Simulation summary

DFT (r2SCAN) gives tetragonal Ni2Sc3B2N3 (space group No. 139) a wavelength (dip in reflectance) of 650 nm and a reflectance (dip in reflectance) of 24 %.
DFT (r2SCAN) gives cubic Mg3TiPd2 (space group No. 227) a wavelength (dip in reflectance) of 610 nm and a reflectance (dip in reflectance) of 58 %.
DFT (r2SCAN) gives Tb5Ge3C (space group P63/mcm) a wavelength (dip in reflectance) of 660 nm and a reflectance (dip in reflectance) of 41 %.
DFT (r2SCAN) gives monoclinic Zr2Pd3Au4 (space group No. 12) a wavelength (dip in reflectance) of 530 nm and a reflectance (dip in reflectance) of 49 %.
r2SCAN+rVV10 gives rhombohedral Y2FeB (space group No. 160) a wavelength (dip in reflectance) of 630 nm and a reflectance (dip in reflectance) of 54 %.
DFT (r2SCAN) predicts that orthorhombic Al5Si (space group No. 65) has a wavelength (dip in reflectance) of 670 nm and a reflectance (dip in reflectance) of 82 %.
DFT (r2SCAN) gives cubic TaWZn4 (space group No. 216) a wavelength (dip in reflectance) of 580 nm and a reflectance (dip in reflectance) of 47 %.
DFT (r2SCAN) gives tetragonal VWFe2 (space group No. 123) a wavelength (dip in reflectance) of 530 nm and a reflectance (dip in reflectance) of 48 %.
DFT (r2SCAN) gives orthorhombic V2Mn (space group No. 63) a wavelength (dip in reflectance) of 460 nm and a reflectance (dip in reflectance) of 55 %.
DFT (r2SCAN) gives hexagonal Ti8C3N (space group No. 186) a wavelength (dip in reflectance) of 420 nm and a reflectance (dip in reflectance) of 39 %.
DFT (r2SCAN) gives orthorhombic Y3Pt4In4 (space group No. 71) a wavelength (dip in reflectance) of 570 nm and a reflectance (dip in reflectance) of 48 %.
r2SCAN+rVV10 gives monoclinic Y6PTe3S2 (space group No. 12) a wavelength (dip in reflectance) of 430 nm and a reflectance (dip in reflectance) of 22 %.
DFT (r2SCAN) gives Ba2MgZn3Al4 (space group P-4m2) a wavelength (dip in reflectance) of 420 nm and a reflectance (dip in reflectance) of 54 %.
DFT (r2SCAN) gives Ta2AlC MAX phase (space group No. 194) a wavelength (dip in reflectance) of 480 nm and a reflectance (dip in reflectance) of 40 %.
DFT (r2SCAN) gives hexagonal La2NiPdP2 (space group No. 187) a wavelength (dip in reflectance) of 440 nm and a reflectance (dip in reflectance) of 34 %.
r2SCAN+rVV10 predicts that tetragonal FeRuS2 (space group No. 115) has a wavelength (dip in reflectance) of 440 nm and a reflectance (dip in reflectance) of 41 %.
DFT (r2SCAN) predicts that LiThAlSi2 (space group I-4m2) has a wavelength (dip in reflectance) of 430 nm and a reflectance (dip in reflectance) of 49 %.
DFT (r2SCAN) predicts that CaRuRhP2 (space group I-4m2) has a wavelength (dip in reflectance) of 610 nm and a reflectance (dip in reflectance) of 48 %.
DFT (r2SCAN) predicts that orthorhombic ScAgGa2 (space group No. 63) has a wavelength (dip in reflectance) of 410 nm and a reflectance (dip in reflectance) of 50 %.
DFT (r2SCAN) predicts that hexagonal Mg3CuGa3Ge2 (space group No. 189) has a wavelength (dip in reflectance) of 500 nm and a reflectance (dip in reflectance) of 60 %.
DFT (r2SCAN) gives hexagonal Sc3P2Se (space group No. 194) a wavelength (dip in reflectance) of 650 nm and a reflectance (dip in reflectance) of 30 %.
DFT (r2SCAN) gives hexagonal MnRuGe (space group No. 189) a wavelength (dip in reflectance) of 600 nm and a reflectance (dip in reflectance) of 49 %.
r2SCAN+rVV10 gives tetragonal Sn5AsTe4 (space group No. 139) a wavelength (dip in reflectance) of 490 nm and a reflectance (dip in reflectance) of 67 %.
DFT (r2SCAN) predicts that orthorhombic MgCoAl3 (space group No. 62) has a wavelength (dip in reflectance) of 530 nm and a reflectance (dip in reflectance) of 57 %.
DFT (r2SCAN) predicts that monoclinic La3Pd4Zn4 (space group No. 12) has a wavelength (dip in reflectance) of 390 nm and a reflectance (dip in reflectance) of 43 %.
DFT (r2SCAN) gives monoclinic NiPtP (space group No. 11) a wavelength (dip in reflectance) of 430 nm and a reflectance (dip in reflectance) of 45 %.
DFT (r2SCAN) gives cubic HfTiMoNi (space group No. 216) a wavelength (dip in reflectance) of 470 nm and a reflectance (dip in reflectance) of 47 %.
DFT (r2SCAN) gives tetragonal CaPtIn5 (space group No. 123) a wavelength (dip in reflectance) of 450 nm and a reflectance (dip in reflectance) of 58 %.
DFT (r2SCAN) predicts that tetragonal La3Al2O7 (space group No. 139) has a wavelength (dip in reflectance) of 560 nm and a reflectance (dip in reflectance) of 9 %.
r2SCAN+rVV10 gives BaPd2As (space group I41/amd) a wavelength (dip in reflectance) of 500 nm and a reflectance (dip in reflectance) of 34 %.
DFT (r2SCAN) predicts that cubic ZrTiTaNb (space group No. 216) has a wavelength (dip in reflectance) of 520 nm and a reflectance (dip in reflectance) of 43 %.
DFT (r2SCAN) predicts that Fe2Rh (space group P-3m1) has a wavelength (dip in reflectance) of 510 nm and a reflectance (dip in reflectance) of 53 %.